Task: estimate the r2SCANh result for K4(CO3)2·3H2O (C2/c, #15).
Answer: total magnetic moment 0.00 μB/formula unit

Task: estimate the r2SCAN result for ScMnRh4Sb2 (scandium manganese rhodium antimonide) (R-3m, #166).
Answer: magnetic moment 0.00 μB/formula unit

Task: estimate the r2SCAN result for MgCd2Se3 (Cmc21).
Answer: magnetic moment 0.00 μB/formula unit

Task: estimate the r2SCAN+rVV10 result for GeSb2Te (R3m).
Answer: magnetic moment 0.00 μB per formula unit

Task: estimate the r2SCAN result for intermetallic Mg5TiIn2 (Amm2, #38).
Answer: net moment 0.00 μB/formula unit

Task: estimate the r2SCAN result for CaCu2Si (Pnma).
Answer: total spin moment 0.00 μB/formula unit

Q: What does BEEF-vdW give for TaMnPd2 (I4/mmm) (remark: not the ground state)?
A: The total spin moment is 2.77 μB/formula unit.

Q: What does r2SCAN+rVV10 give for LiP2S6Ti (C2, #5)?
A: The magnetic moment is 0.00 μB/formula unit.

Q: What does HSE06 give for intermetallic NpAu2Sn2 (I4/mmm, #139) (remark: not the ground state)?
A: The magnetic moment is 4.29 μB/formula unit.

Q: What does PBEsol give for Co5Ge2Si3 (C2/m, #12) (remark: another spin order may be lower)?
A: The magnetic moment is 1.85 μB/formula unit.

Task: estimate the LDA result for F2Fe2O8STe (C2, #5) (remark: not the ground state).
Answer: magnetic moment 10.00 μB per formula unit

Task: estimate the r2SCAN+rVV10 result for HfZrS6 (hafnium zirconium sulfide) (Pm, #6).
Answer: net magnetic moment 0.00 μB/formula unit

Q: What does r2SCAN+U give for CdPu4O12 (cadmium plutonium oxide) (C2/m, #12)?
A: The net magnetic moment is 10.00 μB per formula unit.

Q: What does r2SCAN+rVV10 give for BaPd2Sb2 (I4/mmm)?
A: The magnetic moment is 0.00 μB per formula unit.

Task: estimate the r2SCAN+rVV10 result for Pt3RhTe5 (platinum rhodium telluride) (P-3m1, #164).
Answer: magnetic moment 0.00 μB per formula unit

Q: What does r2SCAN give for LuVO3 (Pnma)?
A: The magnetic moment is 2.0 μB/formula unit.

Task: estimate the r2SCAN+rVV10 result for Br4La4O4Te3 (P2, #3).
Answer: total magnetic moment 0.00 μB per formula unit

Q: What does r2SCAN give for Fe2PtSi (iron platinum silicide) (F-43m, #216)?
A: The total magnetic moment is 5.58 μB per formula unit.

Q: What does r2SCAN+rVV10 give for Tl4BaTe7 (P4/mbm)?
A: The M_tot is 0.00 μB per formula unit.

Q: What does PBEsol give for BaKO6ScW (F-43m, #216)?
A: The net moment is 0.00 μB/formula unit.

Task: estimate the r2SCAN+rVV10 result for intermetallic TaPd2 (Immm, #71).
Answer: magnetic moment 0.00 μB per formula unit

Q: What does r2SCAN give for SrAg6O8 (strontium silver oxide) (C2/m, #12)?
A: The net magnetic moment is 0.00 μB/formula unit.

Task: estimate the r2SCAN+U result for TlBiCoF6 (thallium bismuth cobalt fluoride) (P3, #143).
Answer: total spin moment 3.00 μB per formula unit

Q: What does r2SCAN give for Ba6ZrO8 (barium zirconium oxide) (Fm-3m, #225)?
A: The magnetic moment per formula unit is 0.00 μB.

Q: What does PBE+D3 give for Pd2HfIn (Fm-3m)?
A: The M_tot is 0.00 μB per formula unit.

Task: estimate the PBEsol result for hexagonal zirconium monoxide.
Answer: total spin moment per formula unit 0.00 μB

Task: estimate the r2SCAN+rVV10 result for Mg3MnTe4 (magnesium manganese telluride) (Pmn2_1, #31).
Answer: total magnetic moment per formula unit 0.00 μB

Q: What does r2SCAN+rVV10 give for KSc3S5 (potassium scandium sulfide) (Pnma, #62)?
A: The net moment is 0.00 μB/formula unit.

Q: What does PBEsol give for As2MnO6 (P-31m, #162) (remark: other calculations of this phase find no net moment)?
A: The magnetic moment is 5.00 μB per formula unit.

Q: What does r2SCAN give for CrSbTeZn (R3m, #160) (remark: the magnetic order is undecided)?
A: The total spin moment per formula unit is 3.07 μB.

Task: estimate the r2SCAN result for intermetallic W8CdZn (C2/m, #12).
Answer: total spin moment 0.00 μB per formula unit

Task: estimate the r2SCAN result for GeLa8O26Si5Sr2 (P1, #1).
Answer: net moment per formula unit 0.00 μB